{"formula": "L10 PdZn", "sg": "P4/mmm", "xc": "r²SCAN", "net magnetic moment [μB per formula unit]": 0.00}
{"formula": "CrFePd5Pt", "sg": "Amm2", "xc": "MS-PBEl", "remark": "another spin order may be lower", "total spin moment [μB per formula unit]": 7.71}
{"formula": "Zr8AgAl2Pb4N4", "sg": "Pm", "xc": "r²SCAN", "net moment per formula unit [μB]": 0.00}
{"formula": "AgO (silver(I,III) oxide)", "sg": "Cccm", "xc": "r2SCAN+rVV10", "net moment [μB per formula unit]": 0.00}
{"formula": "Li4FeRh5O11", "sg": "P63/mmc", "xc": "r2SCAN+U", "remark": "the magnetic order is undecided", "magnetic moment per formula unit [μB]": 0.00}
{"formula": "Ca2Ru3Ir2B4", "sg": "Fmmm", "xc": "r²SCAN", "total magnetic moment per formula unit [μB]": 0.00}
{"formula": "Ca3Tb2Si3O12", "sg": "Ia-3d", "xc": "PBEsol", "remark": "4f moments left out", "magnetic moment per formula unit [μB]": 0.00}
{"formula": "Sn2MnSe3S3", "sg": "Cm", "xc": "r²SCAN", "remark": "another spin order may be lower", "magnetic moment [μB per formula unit]": 3.00}
{"formula": "InCrS3", "sg": "Cmc21", "xc": "r2SCAN+rVV10", "remark": "other calculations of this phase find no net moment", "net magnetic moment [μB per formula unit]": 3.0}
{"formula": "Ni10Cu8O", "sg": "P-3m1", "xc": "r²SCAN", "remark": "the magnetic order is undecided", "total spin moment [μB per formula unit]": 6.88}
{"formula": "MgZn2-type ScOs2", "xc": "r2SCAN0", "net moment per formula unit [μB]": 1.0}
{"formula": "Ba2InSb3Te", "sg": "Cm", "xc": "r²SCAN", "net moment [μB/formula unit]": 0.00}
{"formula": "NaCd2InS4", "sg": "R-3m", "xc": "r2SCAN+rVV10", "total spin moment [μB/formula unit]": 0.00}
{"formula": "CuOsCa2O6", "sg": "Fm-3m", "xc": "PBE", "remark": "another spin order may be lower", "total magnetic moment [μB per formula unit]": 2.64}
{"formula": "Ca2GdO3", "sg": "P-3m1", "xc": "r²SCAN", "total magnetic moment per formula unit [μB]": 0.00}
{"formula": "Zr6Ge2Si", "sg": "P-62m", "xc": "r²SCAN", "magnetic moment [μB/formula unit]": 0.00}